We ran hybrid DFT (HSE06) on the tetragonal ordered InAs0.5Sb0.5 (110) surface [I-42d] (13.4 Å thick film) and found that its surface electron affinity χ is 3.95 eV.
When a nanosheet of monoclinic ZrBrCl [P2_1/m] (1-layer slab) is calculated with r2SCAN+D3(BJ), the surface electron affinity χ is 3.99 eV.
When the tetragonal Ag2InBSe4 (102) surface [I-4] (top layer Se, then Ag2InBSe2, from the bulk band edges) is calculated with hybrid DFT (HSE06), the surface electron affinity χ is 4.45 eV.
When the (010) surface of AgInSeTe [Cc] (4.4 Å film) is calculated with sX-LDA, the surface electron affinity χ is 4.09 eV.
When the CaAl2Si2-type BaMg2As2 (10-10) surface [P-3m1] (top layer half a plane of Ba, then MgAs, from the bulk band edges) is calculated with r2SCAN+rVV10, the surface electron affinity χ is 1.62 eV.
When the rhombohedral CaBi2PdO6 (10-14) surface [R3] (top layer O, then O, O and 2 Bi, from the bulk band edges) is calculated with DFT (r2SCAN), the surface electron affinity χ is 4.60 eV.
When the monoclinic C8H10K4O13 (001) surface [C2] (top layer H, then KO2, from the bulk band edges) is calculated with hybrid DFT (HSE06), the surface electron affinity χ is 0.50 eV.
We ran r2SCAN+rVV10 on the monoclinic C12H8Ag2N4 (100) surface [C2/c] (top layer half a plane of Ag, then N, from the bulk band edges) and found that its surface electron affinity χ is 3.15 eV.
When a (001)-oriented film of Ni2PtF8 (around 8 Å in thickness, indices relative to the ordered structure's axes) is calculated with DFT (r2SCAN) (remark: not the ground state), the electron affinity χ is 5.54 eV.
We ran r2SCAN+rVV10 on the monoclinic C4H8Cl2NpO3 (001) surface [C2/c] (top layer HCl, then H, from the bulk band edges) and found that its surface electron affinity χ is 6.18 eV.
We ran r2SCAN+U on the MgAlCrO4 spinel (001) surface [Imma] (top layer half a plane of Al2O4, then Mg, from the bulk band edges) and found that its surface electron affinity χ is 3.76 eV.
We ran hybrid DFT (HSE06) on the orthorhombic barium magnesium fluoride (001) surface [Cmcm] (top layer half a plane of F, then BaMgF, from the bulk band edges) and found that its surface electron affinity χ is 0.30 eV.
We ran hybrid DFT (HSE06) on the (001) surface of CuCd2GaTe4 [I-42m] (ending in half a plane of Cd over 2 Te, from the bulk band edges) and found that its surface electron affinity χ is 3.71 eV.
We ran DFT (r2SCAN) on the cubic magnesium sulfide (210) surface [F-43m] (top layer half a plane of S, then Mg, from the bulk band edges) and found that its surface electron affinity χ is 2.85 eV.
We ran DFT (r2SCAN) on the trigonal LaTiSbO6 (0001) surface [P-31c] (top layer half a plane of La, then 3 O, from the bulk band edges) and found that its surface electron affinity χ is 1.51 eV.
We ran hybrid DFT (HSE06) on the (010) surface of Ca4MgS5 [Immm] (ending in Ca4MgS5 over Ca4MgS5, from the bulk band edges) and found that its surface electron affinity χ is 1.87 eV.